crystal  space group  functional  remark  result  lab value
BaNi  Cmcm, orthorhombic  r²SCAN  -  energy above the convex hull 94 meV atom⁻¹; cohesion energy 3.27 eV atom⁻¹; DOS at E_F 0.52 per eV per atom; unenhanced Sommerfeld coefficient γ 2.44 mJ/(mol K²); D_calc 4.86 g/cm3  -
TiPd  P4/mmm, tetragonal  r²SCAN  -  energy above the convex hull 9 meV atom⁻¹; cohesion energy 4.94 eV atom⁻¹; DOS at E_F 0.82 per eV per atom; unenhanced Sommerfeld coefficient γ 3.84 mJ/(mol K²); D_calc 8.30 g/cm3  -
Ti4BN2  Cmcm, orthorhombic  r²SCAN  -  energy above the convex hull 26 meV atom⁻¹; cohesion energy 6.37 eV atom⁻¹; DOS at E_F 0.36 per eV per atom; unenhanced Sommerfeld coefficient γ 5.88 mJ/(mol K²); D_calc 4.98 g/cm3  -
DyNiSn  Pnma, orthorhombic  r²SCAN  4f levels left out  energy above the convex hull 0.0 meV atom⁻¹; DOS at E_F 0.53 per eV per atom; unenhanced Sommerfeld coefficient γ 3.78 mJ/(mol K²); D_calc 9.37 g/cm3; SOC-corrected formation energy -0.712 eV atom⁻¹  -
Ba2SnTe5  Pnma, orthorhombic  r2SCAN+rVV10  -  energy above the convex hull 5 meV atom⁻¹; cohesion energy 3.73 eV atom⁻¹; DOS at E_F 0.06 per eV per atom; unenhanced Sommerfeld coefficient γ 1.20 mJ/(mol K²); D_calc 5.85 g/cm3; SOC-corrected formation energy -1.172 eV atom⁻¹  Ba2SnTe5 (orthorhombic): density 5.953 g/cm³ (single crystal, calculated from lattice parameters, X-ray)
TiFeSi  Amm2, orthorhombic  r²SCAN  -  energy above the convex hull 0.0 meV atom⁻¹; cohesion energy 5.32 eV atom⁻¹; DOS at E_F 0.45 per eV per atom; unenhanced Sommerfeld coefficient γ 3.18 mJ/(mol K²); D_calc 5.53 g/cm3  TiFeSi (ordered Fe2P-type superstructure, orthorhombic, Ima2): density 5.51 g/cm³ (X-ray density)
Sc2VC2  C2/c, monoclinic  r²SCAN  -  energy above the convex hull 0.0 meV atom⁻¹; cohesion energy 6.24 eV atom⁻¹; DOS at E_F 0.44 per eV per atom; unenhanced Sommerfeld coefficient γ 5.25 mJ/(mol K²); D_calc 4.03 g/cm3  -
Ir3AuBi8  R-3, rhombohedral  r2SCAN+rVV10  -  energy above the convex hull 58 meV atom⁻¹; cohesion energy 3.91 eV atom⁻¹; DOS at E_F 0.62 per eV per atom; unenhanced Sommerfeld coefficient γ 17.5 mJ/(mol K²); D_calc 13.36 g/cm3; SOC-corrected formation energy 0.054 eV atom⁻¹  -
NbPd2Au2  C2/m, monoclinic  r²SCAN  -  energy above the convex hull 0.0 meV atom⁻¹; cohesion energy 4.62 eV atom⁻¹; DOS at E_F 0.37 per eV per atom; unenhanced Sommerfeld coefficient γ 4.35 mJ/(mol K²); D_calc 14.37 g/cm3; SOC-corrected formation energy -0.343 eV atom⁻¹  -
Mn2Pd9Ag  P4/mmm, tetragonal  r²SCAN  -  energy above the convex hull 10 meV atom⁻¹; cohesion energy 4.11 eV atom⁻¹; DOS at E_F 0.84 per eV per atom; unenhanced Sommerfeld coefficient γ 23.9 mJ/(mol K²); D_calc 10.81 g/cm3  -
Nb2NiCu  P4/mmm, tetragonal  r²SCAN  -  energy above the convex hull 108 meV atom⁻¹; cohesion energy 5.37 eV atom⁻¹; DOS at E_F 0.76 per eV per atom; unenhanced Sommerfeld coefficient γ 7.20 mJ/(mol K²); D_calc 8.89 g/cm3  -
La6Ru2Ir  C2/m, monoclinic  r²SCAN  -  energy above the convex hull 101 meV atom⁻¹; cohesion energy 5.15 eV atom⁻¹; DOS at E_F 0.80 per eV per atom; unenhanced Sommerfeld coefficient γ 17.10 mJ/(mol K²); D_calc 7.93 g/cm3; SOC-corrected formation energy -0.332 eV atom⁻¹  -
Ti4TaCo  Cmmm  r²SCAN  -  energy above the convex hull 94 meV atom⁻¹; cohesion energy 5.28 eV atom⁻¹; DOS at E_F 1.00 per eV per atom; unenhanced Sommerfeld coefficient γ 14.16 mJ/(mol K²); D_calc 7.42 g/cm3; SOC-corrected formation energy -0.047 eV atom⁻¹  -
SrCrN2  Cmce, orthorhombic  r²SCAN  -  energy above the convex hull 92 meV atom⁻¹; cohesion energy 4.66 eV atom⁻¹; DOS at E_F 0.14 per eV per atom; unenhanced Sommerfeld coefficient γ 1.36 mJ/(mol K²); D_calc 4.77 g/cm3  -
Rh3Ir2Pt3  Immm, orthorhombic  r²SCAN  -  energy above the convex hull 35 meV atom⁻¹; cohesion energy 5.95 eV atom⁻¹; DOS at E_F 1.22 per eV per atom; unenhanced Sommerfeld coefficient γ 22.96 mJ/(mol K²); D_calc 18.4 g/cm3; SOC-corrected formation energy -0.011 eV atom⁻¹  -
SrAu3Al3  Pmmn, orthorhombic  r²SCAN  -  energy above the convex hull 15 meV atom⁻¹; cohesion energy 3.90 eV atom⁻¹; DOS at E_F 0.28 per eV per atom; unenhanced Sommerfeld coefficient γ 4.69 mJ/(mol K²); D_calc 9.15 g/cm3; SOC-corrected formation energy -0.666 eV atom⁻¹  -